{"formula": "K2S", "sg": "Pnma, No. 62", "xc": "r2SCAN+rVV10", "net magnetic moment [μB per formula unit]": 0.00}
{"formula": "Al2(CN2)3", "sg": "R-3c, No. 167", "xc": "r2SCAN", "net magnetic moment [μB per formula unit]": 0.00}
{"formula": "AgIn2AsTe2", "sg": "I-4m2, No. 119", "xc": "HSE06", "net magnetic moment [μB per formula unit]": 0.00}
{"formula": "Mg4TiMo3O12", "sg": "Cm, No. 8", "xc": "r2SCAN", "net magnetic moment [μB per formula unit]": 0.00}
{"formula": "Ni7Ge", "sg": "Fm-3m", "xc": "r2SCAN", "net magnetic moment [μB per formula unit]": 3.79}
{"formula": "WCu5", "sg": "R32", "xc": "vdW-DF-cx", "net magnetic moment [μB per formula unit]": 0.00}
{"formula": "PdTe2O5", "sg": "C2/c, No. 15", "xc": "HSE06+D3", "net magnetic moment [μB per formula unit]": 0.00}
{"formula": "Pt8Al", "sg": "I4/mmm, No. 139", "xc": "r2SCAN", "net magnetic moment [μB per formula unit]": 0.00}
{"formula": "Gd2PdN2", "sg": "I4/mmm, No. 139", "xc": "PBE", "net magnetic moment [μB per formula unit]": 0.00}
{"formula": "YScBe7", "sg": "R-3m, No. 166", "xc": "r2SCAN", "net magnetic moment [μB per formula unit]": 0.00}
{"formula": "BeAlF5", "sg": "I-4", "xc": "r2SCAN", "net magnetic moment [μB per formula unit]": 0.00}
{"formula": "BaCl2·2H2O", "sg": "P4/nmm, No. 129", "xc": "r2SCAN", "net magnetic moment [μB per formula unit]": 0.00}
{"formula": "Zn4Ti3Mo3O16", "sg": "Pmc21, No. 26", "xc": "r2SCANh", "net magnetic moment [μB per formula unit]": 0.00}
{"formula": "Sc2Zr7N10", "sg": "P63/mmc, No. 194", "xc": "r2SCAN", "net magnetic moment [μB per formula unit]": 0.00}
{"formula": "perovskite LuNiO3", "sg": "Pnma, No. 62", "xc": "r2SCAN+U", "net magnetic moment [μB per formula unit]": 1.0}
{"formula": "HgPo", "sg": "Fm-3m, No. 225", "xc": "HSE06", "net magnetic moment [μB per formula unit]": 0.00}
{"formula": "Mg4Si", "sg": "I4/mmm", "xc": "r2SCAN", "net magnetic moment [μB per formula unit]": 0.00}
{"formula": "AgCdCrF6", "sg": "P-31c, No. 163", "xc": "PBE+U", "remark": "another spin order may be lower", "net magnetic moment [μB per formula unit]": 3.00}
{"formula": "cubic ZnS", "xc": "r2SCAN+rVV10", "net magnetic moment [μB per formula unit]": 0.00}
{"formula": "MnAlTe4", "sg": "P2/m, No. 10", "xc": "rev-vdW-DF2+SOC", "remark": "other calculations of this phase find no net moment", "net magnetic moment [μB per formula unit]": 2.76}
{"formula": "W3MnB4", "sg": "Imm2, No. 44", "xc": "PBEsol", "net magnetic moment [μB per formula unit]": 0.00}
{"formula": "InGaAlVAs4", "sg": "Pm", "xc": "optB86b-vdW", "remark": "another spin order may be lower", "net magnetic moment [μB per formula unit]": 2.0}
{"formula": "Ti3V3Ir2", "sg": "Pmm2, No. 25", "xc": "r2SCAN", "net magnetic moment [μB per formula unit]": 0.00}
{"formula": "Ni2CuZn", "sg": "C2/m", "xc": "PBEsol+SOC", "net magnetic moment [μB per formula unit]": 0.04}